First-principles data

Calculations on NaCuPuCl6 [P-31c] with r2SCAN+U+rVV10 yield a mean Bader charge on sodium atoms of 0.89 e, a mean Bader charge on copper atoms of 0.74 e, a mean Bader charge on plutonium atoms of 2.25 e and a mean Bader charge on chlorine atoms of -0.65 e.

With DFT-r2SCAN, we obtain for Gd5Ru2 [C2/c] a density of states at the Fermi level of 0.74 per eV per atom.

With r2SCAN+rVV10, we obtain for glassy 64.9HfO2–27Al2O3–8.1La2O3 (mol%) (remark: a learned potential made the glass) a gravimetric density of 6.893 g/cm³, a modulus of elasticity in tension of 136.550 GPa, an average cation coordination of 5.676, an average bond length of 2.068 Å and a formation energy of -3.552 eV per atom.

Calculations on ordered EuI1.5Br0.5 [P3m1] with r2SCAN+rVV10 yield an effective DOS N_v (T = 300 K) of 7e+20 cm⁻³, a splitting between the top valence band and the next same-spin band of 0.00 eV and a ΔE to VB top of opposite spin of 2.75 eV.

Calculations on Y4Mg3Ru [P4/mmm] with DFT-r2SCAN yield an absorption cross section per particle volume (C_abs/V) for a small sphere immersed in water, 400 to 700 nm of 20 μm²/μm³ and an absorption cross section per particle volume (C_abs/V) for a small sphere immersed in water, 700 to 1350 nm of 7.2 μm²/μm³.

Calculations on Cs4Y3ScSe8 [R-3m] with DFT-r2SCAN yield an E_g (r2SCAN, no SOC) of 1.99 eV.

With r2SCAN+rVV10, we obtain for K3Nd2SbTe6 [C2/m] a hole effective mass m_h* at 4° from [100] of 1.0 mₑ, an effective mass of holes in the b direction of 1.1 mₑ and a m_h* (4° from c*) of 9.8 mₑ.

With DFT-r2SCAN, we obtain for the PtCoO2–diamond (001) interface an interface energy per unit area of 2.39 J m-2.

With r2SCAN+U, we obtain for Ra2MnThO6 [Fm-3m] an AFM ordering temperature (T_N) of 10 K, a mean-field critical temperature of 16 K, a Θ_CW of -43 K and a magnon band width of 5.0 meV.

Calculations on a Mn dopant on a Co site (next to 3 Ga and 6 Zr) in Zr3Co2Ga4 [P-6] (1/6 substitution) with DFT-HSE06 yield a density of states N(E) averaged over approximately E_F ± 0.4 eV of 0.286 states/eV per atom.

With r2SCAN+rVV10, we obtain for t-HfO2 (001) with a B1 LaBi (100) overlayer a minimum interfacial distance of 2.42 Å and an interfacial dipole shift of -0.26 eV.

Calculations on SrIrAl2 [Cmcm] with DFT-r2SCAN yield an Al quadrupolar coupling constant C_Q (absolute value) of 14.4 MHz and a highest Al NQR frequency of 4.33 MHz.

Calculations on ScPd5 [Cmmm] with DFT-r2SCAN yield an interband imaginary permittivity ε″ at 3 eV of 16 and an interband imaginary permittivity ε″ at 5 eV of 7.0.

With DFT-PBEsol, we obtain for Sc3RhCo2 [P4/mmm] a net magnetization of 0.06 μB/atom.

Calculations on Co3(PO4)4 [P21/c] with r2SCAN+U yield an occupation n_3d per Co atom of 6.7, a Co 3d-band center vs. VBM (occupied states) of -4.76 eV, an occupation n_3p per P atom of 1.0, a P 3p-band center vs. VBM (occupied states) of -4.96 eV, an occupation n_2p per O atom of 4.9 and an O 2p-band center vs. VBM (occupied states) of -2.93 eV.

With r2SCAN with HSE06 band edges, we obtain for a Be dopant on a B site in NaBS2 [R-3c] a N_unpaired (q = +1) of 0.00, a N_unpaired (q = 0) of 1 and a N_unpaired (q = -1) of 0.00.